Q: What does DFT (r2SCAN) give for HfTa₅Mn₄ in P4/mmm, no. 123?
A: The plasma frequency is 3.79 eV, the rms Fermi velocity ⟨v_F²⟩^(1/2) is 4.05 ×10⁵ m/s, the resistivity–mean free path product (ρλ) is 15.1 ×10⁻¹⁶ Ω m², the min. plasma freq. is 3.05 eV, the maximum plasma energy ħω_p is 4.11 eV and the product of resistivity and electron mean free path along the most favourable axis is 12.6 ×10⁻¹⁶ Ω m².